compound & space group & system & measured & theory & remark & result \\
\hline
Ag3Sn0.75Sb0.25 & Pmmn, orthorhombic & random mixed crystal & - & DFT-r2SCAN & - & formation energy 0.0 eV per atom \\
MgNb4O10 & P1, triclinic & - & - & DFT-r2SCAN & - & vibrational free energy (50 K) 71 meV/atom; vibrational free energy (100 K) 70 meV/atom; vibrational free energy (200 K) 63 meV/atom; vibrational free energy (298 K) 49 meV/atom; vibrational free energy (600 K) -30 meV/atom; vibrational free energy (1000 K) -189 meV/atom \\
WNi2Si3 & Pmc21 & - & - & DFT-r2SCAN & - & states at the Fermi level 0.21 per eV per atom \\
BaYGa2 & P4/mmm & - & - & DFT-r2SCAN & - & mean Bader charge (Ba) 1.10 e; mean Bader charge (Y) 1.51 e; mean Bader charge (Ga) -1.30 e \\
Ca7Pd2Ag2 & Imm2, orthorhombic & - & - & DFT-r2SCAN & - & reflectance (450 nm) 52 %; reflectance (550 nm) 65 %; reflectance (633 nm) 71 %; reflectance (650 nm) 73 % \\
Ca4Hf4O11 & Pm, monoclinic & - & - & DFT-r2SCAN & - & mean Bader basin volume (Ca) 12.2 Å³; mean Bader basin volume (Hf) 12.8 Å³; mean Bader basin volume (O) 14.0 Å³ \\
Ag2PtBr6 & R-3, rhombohedral & - & Ag2PtBr6 (phase not stated): formation enthalpy = -398 kJ/mol (single crystal, 298 K) & r2SCAN+rVV10 & - & formation energy -0.4 eV per atom \\
PbTiO3 & P2/c, monoclinic & - & PbTiO3 (tetragonal, P4mm): highest zone-centre phonon = 794 cm⁻¹ (single crystal, A1(LO3) mode, Raman) & DFT-r2SCAN & without LO-TO splitting & highest zone-center phonon frequency 895 cm⁻¹ \\
Pu2NI3 & C2/m & - & - & r2SCAN+rVV10 & - & electron mass within layers 8.1 m_e; electron density of states mass 7.8 m_e; effective density of conduction states at 300 K 5.5e+20 per cm³; distance to the next conduction band of its spin 0.04 eV; distance to the conduction bottom of the other spin 0.44 eV; hole mass 29 m_e \\
Al2SSeTe & P1, triclinic & ordered, space group P1, 62% unlike pairs & - & DFT-PBEsol & doubtful: it relaxed to a cell whose proportions differ from the given one's by over 8% & mean electronic relative permittivity 6.614; onset of strong absorption (10 per μm) 2.921 eV; reflectance at 589 nm 25.75 %; refractive index at 589 nm 3.060; extinction coefficient at 589 nm 0.047; refractive index at 193 nm 1.875 \\
CsLi2Sb(100) surface & Pmmn, orthorhombic & 14.3 Å thick & - & DFT-HSE06 & - & computed smallest direct gap 1.713 eV \\
Y2Ni4ZnP3 & P-4m2, tetragonal & - & - & DFT-r2SCAN & - & formation energy -1.0 eV per atom \\
K5V3O10 & P4_12_12, tetragonal & - & - & DFT-r2SCAN & - & electrons per atom (filled shells, K 3p) 6.0; band centre from the valence band top (filled shells, K 3p) -11.31 eV; electrons per atom (filled shells, V 3d) 3.0; band centre from the valence band top (filled shells, V 3d) -2.74 eV; electrons per atom (filled shells, O 2p) 4.9; band centre from the valence band top (filled shells, O 2p) -1.69 eV \\
GaAl4Sb5 & Imm2 & at 600 K & - & r2SCAN+rVV10 & - & lattice thermal conductivity (a) 17 W/(m K); lattice thermal conductivity (b) 14 W/(m K); lattice thermal conductivity (c) 16 W/(m K) \\
Pd9AgZn2 & P4/mmm, tetragonal & - & - & DFT-r2SCAN & - & bulk modulus 166 GPa \\
MoPd5Zn4 & P4/mmm, tetragonal & - & - & DFT-r2SCAN & - & nearest neighbours (Pd–Zn) 2.64 Å; nearest neighbours (Mo–Pd) 2.79 Å \\
TiCoNiPt & Pmmm, orthorhombic & - & - & DFT-r2SCAN & - & computed band gap with spin-orbit coupling 0.00 eV \\
SrHfPt2Al & I-4m2 & - & - & DFT-r2SCAN & - & states at Fermi level with spin-orbit coupling 0.67 per eV per atom \\
Ag2SnTeSe2 & Cmc2_1, orthorhombic & - & - & HSE06 with spin–orbit coupling & - & undoped conductivity over relaxation time (a, 600 K) 0.0058 ×10¹⁸ per Ω m s; undoped conductivity over relaxation time (a, 900 K) 0.081 ×10¹⁸ per Ω m s; undoped conductivity over relaxation time (b, 600 K) 0.0068 ×10¹⁸ per Ω m s; undoped conductivity over relaxation time (b, 900 K) 0.094 ×10¹⁸ per Ω m s; undoped conductivity over relaxation time (c, 600 K) 0.0080 ×10¹⁸ per Ω m s; undoped conductivity over relaxation time (c, 900 K) 0.11 ×10¹⁸ per Ω m s \\
CeV2Al20 & Fd-3m, cubic & - & - & DFT-r2SCAN & - & nearest neighbours (V–Al) 2.56 Å; nearest neighbours (Al–Al) 2.70 Å; nearest neighbours (Ce–Al) 3.12 Å \\
AuI & P4_2/ncm, tetragonal & - & a = 4.35, c = 13.73 Å (tetragonal, powder) & r2SCAN+D4 & - & lattice constant a 4.313 Å; lattice constant c 14.127 Å \\
usovite-type Ba2CaCuFe2F14 & - & - & - & r2SCAN+U & - & field gradient Vzz (Ba) 5.26 ×10²¹ V/m²; field gradient's asymmetry (Ba) 0.49; quadrupole coupling size (Ba) 30.0 MHz; highest NQR line (Ba) 15.6 MHz; field gradient Vzz (Ca) 2.41 ×10²¹ V/m²; field gradient's asymmetry (Ca) 0.71 \\
Ba2CuAl(0001) surface & R3m, rhombohedral & top layer Ba, then CuAl & - & r2SCAN+rVV10 & - & mean surface energy 0.26 J/m²; cleavage energy 32.2 meV/Å²; mean tensile surface stress averaged over directions -0.5 N/m \\
CuVF6 & I4/mmm, tetragonal & - & - & DFT-r2SCAN & - & electrons per atom (filled shells, Cu 3d) 9.0; band centre from the valence band top (filled shells, Cu 3d) -2.76 eV; electrons per atom (filled shells, V 3d) 2.7; band centre from the valence band top (filled shells, V 3d) -4.35 eV; electrons per atom (filled shells, F 2p) 5.6; band centre from the valence band top (filled shells, F 2p) -4.74 eV \\
LaCu2GaSi & P4/nmm, tetragonal & - & - & DFT-r2SCAN & - & absorption of a small sphere in water (400 to 700 nm) 18 μm²/μm³; absorption of a small sphere in water (700 to 1350 nm) 8.0 μm²/μm³ \\
HfTaW & Imma & - & - & DFT-r2SCAN & - & volume 19 Å³ per atom \\
K4(O2)F6 & P-1 & - & - & r2SCAN with spin–orbit coupling & - & valence spin splitting 0.00 meV; valence spin splitting coefficient α 0.00 eV Å; conduction spin splitting 0.00 meV; conduction spin splitting coefficient α 0.00 eV Å \\
Hf2Zr3Ni2 & C2/m & - & - & DFT-r2SCAN & - & interband ε2 (3 eV) 13; interband ε2 (5 eV) 8.7 \\
BaZnF4 & Cmc21 & - & refractive index = 1.514 (at 1060 nm, greatest principal value) & PBE0 & of the electrons alone, at long wavelengths & refractive index 1.51; birefringence 0.0317 \\
Cs2Hg2CrBr4 & I4/mmm, tetragonal & - & - & r2SCAN+rVV10 shifted to the HSE06 gap & - & computed onset above band gap 0.10 eV; onset of direct absorption at 10 per μm 2.39 eV; direct absorption at 589 nm 0.00 per μm; efficiency of an ideal solar cell 0.5 μm thick by direct absorption 13.3 % \\
Sr3Te2Se & Immm, orthorhombic & calculated at 600 K & - & r2SCAN+rVV10 & - & lattice thermal conductivity 2.8 W/(m K); isotopically pure lattice thermal conductivity 2.9 W/(m K); lattice thermal conductivity in 100 nm grains 2.2 W/(m K); lattice thermal diffusivity 2.4 mm²/s; isochoric heat capacity 1.18 MJ/(m³ K); heat capacity weighted anharmonic linewidth percent of frequency 2.9 \\
MgLa2Zn3 & P4/mmm & +4.5% shear strain between [110] and [001] & - & SCAN+rVV10 & - & density of states within about 0.2 eV of the Fermi level 0.754 states/eV per atom \\